- silver tantalum oxide AgTaO<sub>3</sub> (Cmcm, #63): r2SCAN+rVV10 unit cell volume 246.0 Å³, number of formula units Z 4
- intermetallic NbWMo<sub>2</sub> (Fm-3m, #225): DFT (PBEsol) unit cell volume 253.8 Å³, number of formula units Z 4
- intermetallic Au<sub>3</sub>Hg (P-3m1, #164): r2SCAN meta-GGA unit cell volume 74.36 Å³, number of formula units Z 1
- intermetallic YPd<sub>5</sub>Al<sub>2</sub> (I4/mmm, #139): r2SCAN meta-GGA unit cell volume (16 atoms) 251.7 Å³, volume per atom 15.73 Å³
- intermetallic MgIrZn<sub>2</sub> (Cmcm, #63): r2SCAN meta-GGA unit cell volume 261.4 Å³, number of formula units Z 4
- Ge<sub>2</sub>C (I-4m2, #119): vdW-DF-cx unit cell volume 186.6 Å³, number of atoms in the cell 12
- Sb<sub>2</sub>Ga<sub>2</sub>STe<sub>3</sub>Se<sub>2</sub> (Cm, #8): rev-vdW-DF2 unit cell volume 543.6 Å³, number of formula units Z 2, volume per atom 27.18 Å³
- intermetallic La<sub>6</sub>CoPd<sub>2</sub>Pt (P2<sub>1</sub>/c, #14): r2SCAN meta-GGA unit cell volume 587.4 Å³, number of formula units Z 2
- Au2Ge2BiSb (Pm): HSE06 hybrid DFT unit cell volume (6 atoms) 136.2 Å³, volume per atom 22.71 Å³
- C<sub>5</sub>F<sub>3</sub>BrOS (P2<sub>1</sub>/c, #14): r2SCAN+D3(BJ) (remark: doubtful: it relaxed to a cell whose proportions differ from the given one's by over 8%) unit cell volume 695.5 Å³, number of formula units Z 4
- yttrium indium oxide Y<sub>2</sub>InO (R-3m, #166): DFT (PBEsol) unit cell volume (hexagonal axes, Z = 3) 240.3 Å³
- Cu<sub>3</sub>SF (P2<sub>1</sub>2<sub>1</sub>2<sub>1</sub>, #19): r2SCAN+rVV10 unit cell volume 265.6 Å³, number of formula units Z 4
- intermetallic CaCu<sub>2</sub> (Imma, #74): DFT (PBE) unit cell volume (Z = 4) 225.6 Å³
- cobalt hafnium fluoride CoHfF<sub>6</sub> (Fm-3m, #225): r2SCAN meta-GGA (remark: doubtful) unit cell volume (32 atoms) 517.3 Å³
- Mn3NiSn2O8 (Imma): PBE+U unit cell volume 710.1 Å³, number of atoms in the cell 56
- intermetallic V<sub>3</sub>Mo<sub>3</sub>Sn<sub>2</sub> (R-3, #148): HSE12 unit cell volume (hexagonal axes) 738.2 Å³, number of atoms in the cell 48, volume per atom 15.38 Å³
- Sr<sub>2</sub>Pb<sub>2</sub>Cu<sub>3</sub>CmO<sub>8</sub> (P2/m, #10): r2SCAN+U unit cell volume 234.7 Å³, number of atoms in the cell 16
- Ba6MgAu (I4/mmm): r2SCAN meta-GGA unit cell volume 805.5 Å³, number of atoms in the cell 16
- strontium silver arsenide SrAgAs (P6<sub>3</sub>/mmc, #194): DFT (PBE) unit cell volume (Z = 2) 152.9 Å³
- intermetallic PtAg<sub>2</sub>Cu<sub>3</sub> (P4mm, #99): DFT-LDA unit cell volume (6 atoms) 79.80 Å³, volume per atom 13.30 Å³
- NbLaN<sub>2</sub>Cl<sub>2</sub> (R3m, #160): PET-OMat-S+D3(BJ) (machine-learned potential) unit cell volume (hexagonal axes, Z = 3) 340.1 Å³, volume per atom 18.89 Å³
- lithium iodide LiI (P-3m1, #164): r2SCAN+rVV10 unit cell volume (Z = 2) 128.1 Å³
- GeZrN<sub>2</sub> (P-6m2, #187): PET-OMat-S (machine-learned potential) unit cell volume (Z = 1) 51.56 Å³
- NiIn4 (Pm-3m): rev-vdW-DF2 unit cell volume 123.7 Å³, number of formula units Z 1, volume per atom 24.74 Å³
- Pb<sub>3</sub>ZnS<sub>3</sub>Se (R3m, #160): DFT (PBEsol) unit cell volume (hexagonal axes) 565.9 Å³, number of formula units Z 3, volume per atom 23.58 Å³
- Ca3Ir3Ge5 (R3m): r2SCAN meta-GGA unit cell volume (hexagonal axes, Z = 3) 689.4 Å³, volume per atom 20.89 Å³
- Ca<sub>2</sub>NaPO (P4/mmm, #123): DFT (PBEsol) unit cell volume (Z = 1) 92.01 Å³
- intermetallic FePtNi<sub>2</sub> (P4/mmm, #123): DFT-LDA unit cell volume (Z = 1) 46.50 Å³, volume per atom 11.62 Å³
- NiAl3 (R-3m): EAM (force field) (remark: doubtful: it relaxed to a cell whose proportions differ from the given one's by over 8%) unit cell volume (hexagonal axes) 184.2 Å³, number of atoms in the cell 12
- HfNbSe4 (P63/mmc): r2SCAN+rVV10 unit cell volume 283.8 Å³, number of atoms in the cell 12
- intermetallic FeNiPt<sub>8</sub> (P2/m, #10): EAM (force field) unit cell volume 141.7 Å³, number of atoms in the cell 10
- gallium tantalum niobium oxide Ga<sub>4</sub>TaNb<sub>3</sub>O<sub>16</sub> (C2, #5): HSE06 hybrid DFT unit cell volume 507.9 Å³, number of atoms in the cell 48, volume per atom 10.58 Å³